Computed values

Compound; Space group; System; Theory; Remark; Result
cubic In (indium metal); Fm-3m; -; r2SCAN meta-GGA; -; "Im ε_inter at ħω = 0.5 eV 43; Im ε_inter at ħω = 0.75 eV 24; Im ε_inter at ħω = 1 eV 20; Im ε_inter at ħω = 1.25 eV 24; Im ε_inter at ħω = 1.5 eV 45; Im ε_inter at ħω = 2 eV 14"
hexagonal ordered SrAgSb0.5P0.5; P-6m2; at 600 K; r2SCAN+rVV10; -; "lattice thermal conductivity κL in the a direction 0.88 W/(m K); lattice thermal conductivity along the b axis 0.88 W/(m K); κL,c 0.60 W/(m K)"
orthorhombic V3TaSiTe4; Ama2; -; DFT (PBEsol); -; ΔHf -0.49 eV per atom
monoclinic WTa6C7; C2/m; -; DFT (PBEsol); without LO-TO splitting; highest-frequency Γ mode without LO–TO splitting 664 cm⁻¹
C15H10N2O2S; Cc; -; HSE06 hybrid DFT; -; theoretical band-gap energy 3.80 eV
zinc blende gallium monoarsenide; -; substitutional indium on the gallium site neighboring substitutional sulfur on the arsenic site; r2SCAN meta-GGA; -; E_bind ((In_Ga–S_As)^{+} formed from In_Ga^{0} + S_As^{+}, positive if bound) 0.15 eV
orthorhombic Cs5B2C4; C222_1; -; HSE06 hybrid DFT; -; theoretical band-gap energy 0.00 eV
monoclinic MnLa4Se7; Cm; -; r2SCAN+rVV10; -; elastic constant C46 2.4 GPa